First-principles data

At the DFT (r2SCAN) level, MgZnCuInS<sub>4</sub> (I-4) (+6.75% [001]/[110] shear strain) (remark: doubtful) shows an average electronic part of the relative permittivity of 6.012 and a n<sub>∞</sub> (orientational average) of 2.452.
According to DFT-PBEsol, Rb<sub>2</sub>MgGeTe<sub>4</sub> (I-42m) (remark: doubtful) has an average electronic part of the relative permittivity of 7.059 and a n<sub>∞</sub> (orientational average) of 2.657.
At the EV93 level, RbC<sub>2</sub>N<sub>2</sub>Br (C2/m) (biaxial ε<sub>∥</sub> = -1.5%, (001) plane) shows an average electronic part of the relative permittivity of 2.239 and a n<sub>∞</sub> (orientational average) of 1.496.
According to DFT-PBEsol, MgZn3SSe3 (Pmm2) has an average electronic part of the relative permittivity of 6.362 and a n<sub>∞</sub> (orientational average) of 2.522.
At the DFT-PBEsol level, Fr<sub>4</sub>CuBr<sub>3</sub> (Cmmm) shows an average electronic part of the relative permittivity of 3.262 and a n<sub>∞</sub> (orientational average) of 1.806.
According to DFT-PBEsol, Ba<sub>2</sub>Bi<sub>2</sub>O<sub>2</sub>Te<sub>3</sub> (C2/m) (remark: doubtful) has an average electronic part of the relative permittivity of 12.24 and a n<sub>∞</sub> (orientational average) of 3.499.
At the DFT-PBEsol level, Ca2WSe5 (C2) (remark: doubtful) shows an average electronic part of the relative permittivity of 10.80 and a n<sub>∞</sub> (orientational average) of 3.287.
At the DFT (LDA) level, RbKAu<sub>2</sub>C<sub>4</sub> (P-4m2) shows an average electronic part of the relative permittivity of 4.670, a n<sub>∞</sub> (orientational average) of 2.161 and a birefringence (n<sub>e</sub> − n<sub>o</sub>) of -0.337.
At the DFT-PBEsol level, Ca<sub>6</sub>HfSe<sub>7</sub>S (I4mm) shows an average electronic part of the relative permittivity of 5.944, a n<sub>∞</sub> (orientational average) of 2.438 and a birefringence (n<sub>e</sub> − n<sub>o</sub>) of -0.005.
According to DFT (r2SCAN), CaS<sub>3</sub> (Aea2) (ε<sub>biax</sub> = -2.25% in the (001) plane, all other strains zero) (remark: doubtful) has an average electronic part of the relative permittivity of 5.781 and a n<sub>∞</sub> (orientational average) of 2.404.
At the HLE16 level, CsKRb<sub>2</sub>Li<sub>4</sub>Te<sub>4</sub> (I4mm) (ε<sub>biax</sub> = +1.5% in the (001) plane, all other strains zero) shows an average electronic part of the relative permittivity of 3.510, a n<sub>∞</sub> (orientational average) of 1.873 and a birefringence (n<sub>e</sub> − n<sub>o</sub>) of -0.079.
At the DFT-PBEsol level, Ca<sub>2</sub>MgS<sub>3</sub> (Immm) shows an average electronic part of the relative permittivity of 5.365 and a n<sub>∞</sub> (orientational average) of 2.316.
According to DFT (r2SCAN), CsRb<sub>2</sub>WO<sub>3</sub>F<sub>3</sub> (R3) has an average electronic part of the relative permittivity of 2.483, a n<sub>∞</sub> (orientational average) of 1.576 and a birefringence (n<sub>e</sub> − n<sub>o</sub>) of -0.049.
At the r2SCAN+D4 level, MgCdZn2Te4 (P-42m) shows an average electronic part of the relative permittivity of 6.945 and a n<sub>∞</sub> (orientational average) of 2.635.
According to DFT-PBEsol, Rb2CaMgSb2 (P-4m2) (remark: doubtful) has an average electronic part of the relative permittivity of 7.011 and a n<sub>∞</sub> (orientational average) of 2.648.
According to DFT-PBEsol, SrPdBr<sub>6</sub> (R-3) (remark: doubtful) has an average electronic part of the relative permittivity of 7.310 and a n<sub>∞</sub> (orientational average) of 2.704.